W2N3H (P6_3/mmc); HSE06 with spin-orbit coupling; band gap by HSE06 with spin-orbit coupling: 0.00 eV; topological band gap by HSE06: 0.00 eV
Sc3GaN4 (Cm); PBEsol (remark: doubtful: the cell and its end members may not have kept one structure); energy of mixing from GaN and ScN in the P63mc structure: 107.3 meV/atom
Y3Sb (Pm-3m); PBE; density: 5.81 g/cm³; energy above competing phases: 177 meV/atom; cohesive energy: 4.28 eV/atom; states at Fermi level: 1.42 per eV per atom
ZrRh6Si4 (P-6m2); r²SCAN; density: 8.81 g/cm³; energy above competing phases: -25 meV/atom; cohesive energy: 6.15 eV/atom; states at Fermi level: 0.34 per eV per atom
Hg impurity in 400-nm-thick Ga18In18N36 with a doping concentration of 5 × 10¹⁶ cm⁻³; VASP (PBE+U); level above the valence edge: 0.7218 eV; open-circuit voltage: 1.28 V
Mg2NbB4 (Immm); r²SCAN; formation energy: -0.33 eV/atom
ordered WSe0.25S1.75 (R3m), isolated sheet, layer number N = 1; PET-MAD-S 1.6+D3(BJ) (machine-learned potential); cleavage energy: 0.49 J/m2
Zr6NiAl2 (P-62m); r²SCAN (remark: the magnetic order is undecided); magnetic moment: 0.00 μB/atom
orthorhombic NiGe (Pnma); PBEsol; formation energy: -0.37 eV/atom
CuAu-ordered Ga0.5Al0.5As; PBEsol; lowest optical phonon at the zone centre (negative if imaginary): 81.19 cm⁻¹
Cs2GeH6 (Fm-3m); PBEsol; hole mass (harmonic mean over directions): 1.306 m_e; shear modulus (Hill average): 9.35 GPa; Young's modulus (Hill average): 23.94 GPa; elastic constant C11: 29.52 GPa; elastic constant C12: 12.41 GPa
rock-salt magnesium monosulfide; SCAN; theoretical band gap: 3.44 eV
Zr3Si5C4Ge4 (Pm); PET-OMAD-S (machine-learned potential); lowest optical phonon at the zone centre (negative if imaginary): 46.24 cm⁻¹
FeOs2O6 (P4_2/mnm); r²SCAN; volume: 10.7 Å³/atom
LaCrSe2Cl (Cmcm); a study of an altermagnet's splitting in HSE06 (with r2SCAN's k-mesh correction); mean altermagnetic splitting in HSE06: 0.035 eV
MoSTe, isolated sheet, two monolayers in the same orientation, tellurium above molybdenum; r2SCAN+rVV10; binding energy of the two layers: 0.345 J/m²
PbIBr (lead bromoiodide) (I4/m); PBE; density: 4.67 g/cm³; energy above competing phases: 7 meV/atom; cohesive energy: 2.68 eV/atom
YInSe2 (R-3m); rev-vdW-DF2; theoretical least direct gap: 1.47 eV
Ag2NiF4 (I4/mmm); r2SCAN+rVV10; magnetic moment: 0.00 μB/atom
Ti4Fe9Ga3 (Pm-3m); PBE; largest atomic moment: 2.26 μB; magnetisation: 0.00 T; size of the spin polarisation at Fermi level: 0.0 %; lead of parallel spins over the best other order: -105.7 meV per magnetic atom
Cs2SnF6 (cesium hexafluorostannate(IV)) (P-3m1); PBE; formation energy: -2.75 eV/atom
thortveitite-type Mn2P2O7 (C2/m), transition: Néel; r2SCAN+U fit to orders, Monte Carlo; Néel temperature by the fit to orders: 12 K [experimental value: Néel temperature 14 K]
CsCr2F6 (Imma); r²SCAN; formation energy: -3.03 eV/atom
Sc2TiTc3 (P-3m1); PBEsol; formation energy: -0.16 eV/atom